compound	symmetry	functional	Curie Weiss temperature [K]
YCu3Pd4O12	Im-3	DFT-r2SCAN	-19
CoGe13Si17P	No. 1	DFT-r2SCAN	-91
AgMnRhCl6	No. 163	r2SCAN+U	-2.7
C8H18N2O12Se2V2	P-1	r2SCAN+U+rVV10	-5.8